r2SCAN+rVV10 predicts that CuAl21S32 (P-4m2) has a volume of the conventional unit cell (Z = 1) of 975.8 Å³.

r2SCAN predicts that PbTi2O6 (Pbcn) has a volume of the conventional unit cell of 405.0 Å³, a number of formula units Z of 4 and a volume per atom of 11.25 Å³.

r2SCAN gives ordered In$_{0.5}$Ga$_{0.5}$O (#61) a volume of the conventional unit cell of 954.2 Å³ and a number of atoms in the cell of 64.

PBEsol predicts that Sn2Ge5Se3Te4 (Cm) has a volume of the conventional unit cell (Z = 2) of 741.7 Å³.

r2SCAN gives In (#223) a volume of the conventional unit cell (8 atoms) of 216.4 Å³.

PBE gives Fe$_{2}$CoB (#33) a volume of the conventional unit cell (Z = 4) of 154.9 Å³.

PBE predicts that SrCaSn2O6 (P4/mmm) has a volume of the conventional unit cell of 136.7 Å³ and a number of atoms in the cell of 10.

MEAM (force field) predicts that VPt (#221) has a volume of the conventional unit cell (Z = 1) of 27.57 Å³.

PBE+U predicts that MnZnFe$_{4}$O$_{8}$ (#216) has a volume of the conventional unit cell of 632.2 Å³, a number of atoms in the cell of 56 and a volume per atom of 11.29 Å³.

HSE06+D3 predicts that GeSe$_{2}$ (#142) has a volume of the conventional unit cell of 2486 Å³ and a number of atoms in the cell of 96.

r2SCAN+rVV10 predicts that CaGa$_{2}$Se$_{4}$ (#97) has a volume of the conventional unit cell of 347.5 Å³ and a number of formula units Z of 2.

r2SCAN gives Hf$_{2}$Ti$_{3}$Al (#187) a volume of the conventional unit cell (6 atoms) of 112.6 Å³.

PBEsol gives WRuNi$_{2}$Ge$_{2}$ (#99) a volume of the conventional unit cell of 78.72 Å³ and a number of formula units Z of 1.

optB88-vdW gives W3MoGeSi7 (Pmm2) a volume of the conventional unit cell (12 atoms) of 169.2 Å³ and a volume per atom of 14.10 Å³.

r2SCAN predicts that Fe$_{8}$N$_{7}$ (#216) has a volume of the conventional unit cell (60 atoms) of 708.0 Å³.

GAM gives CaMgZn$_{2}$Al$_{2}$ (#164) (remark: doubtful: it relaxed to a cell whose proportions differ from the given one's by over 8%) a volume of the conventional unit cell of 112.1 Å³, a number of formula units Z of 1 and a volume per atom of 18.68 Å³.

r2SCAN gives B2 HfCo a volume of the conventional unit cell of 31.68 Å³, a number of atoms in the cell of 2 and a volume per atom of 15.84 Å³.

PBE predicts that GaAlB4As6 (Cm) has a volume of the conventional unit cell of 404.8 Å³ and a number of formula units Z of 2.

rev-vdW-DF2 predicts that AsSe$_{2}$ (#4) has a volume of the conventional unit cell of 592.3 Å³ and a number of formula units Z of 8.

HSE06+D3(BJ) predicts that SnWS$_{3}$Se (#160) has a volume of the conventional unit cell (hexagonal axes, Z = 3) of 351.4 Å³.

HSE06 gives GaPO$_{2}$S$_{2}$ (#1) a volume of the conventional unit cell of 117.5 Å³ and a number of formula units Z of 1.

PBEsol gives Li$_{4}$Mg$_{4}$BiAs$_{3}$ (#215) a volume of the conventional unit cell (12 atoms) of 250.4 Å³.

WC gives wurtzite SiC a volume of the conventional unit cell of 42.06 Å³ and a number of formula units Z of 2.

r2SCAN predicts that Ti$_{3}$Se (#86) has a volume of the conventional unit cell (Z = 8) of 519.4 Å³ and a volume per atom of 16.23 Å³.